Computed values

HfTi2Os3Al6 (Imm2); r2SCAN; frequency of the lowest Γ-point optical mode (negative values denote imaginary frequencies): 72.86 cm^-1
ordered MgS$_{0.5}$Te$_{0.5}$ (R3m), applied [1$\bar{1}$00]–[0001] shear of +3%; PBEsol; frequency of the lowest Γ-point optical mode (negative values denote imaginary frequencies): 24.90 cm^-1; relative permittivity ε$_{r}$ (electronic contribution, averaged over directions): 5.077; orientationally averaged refractive index in the long-wavelength limit: 2.253
ordered ScSb$_{0.2}$P$_{0.8}$ (Immm), keeping the Y$_{5}$SbP$_{4}$ lattice; r2SCAN; frequency of the lowest Γ-point optical mode (negative values denote imaginary frequencies): 39.35 cm^-1
ordered Sc$_{4}$ZrZn$_{0.5}$Hg$_{0.5}$ (I4/mmm), under uniaxial strain of +2% in the [110] direction, other dimensions fixed; PBEsol; frequency of the lowest Γ-point optical mode (negative values denote imaginary frequencies): 58.87 cm^-1
tetradymite-type Sb$_{2}$SeTe$_{2}$, external pressure of 3 GPa; rVV10; frequency of the lowest Γ-point optical mode (negative values denote imaginary frequencies): 50.26 cm^-1
GeSn$_{4}$C (Cm); HSE06; frequency of the lowest Γ-point optical mode (negative values denote imaginary frequencies): 39.13 cm^-1
ordered Ge$_{0.5}$Si$_{2.5}$C (P3m1); HSE06; frequency of the lowest Γ-point optical mode (negative values denote imaginary frequencies): 81.47 cm^-1
ZnSiO$_{3}$ (Amm2); HSE06; frequency of the lowest Γ-point optical mode (negative values denote imaginary frequencies): 88.63 cm^-1